DFT results

When CuZnVO₄ (R3, rhombohedral) (temperature: 300) is calculated with r2SCAN+U, the c-axis lattice thermal conductivity at 300 K from the Boltzmann transport equation with r2SCAN+U is 1.26 W m-1 K-1.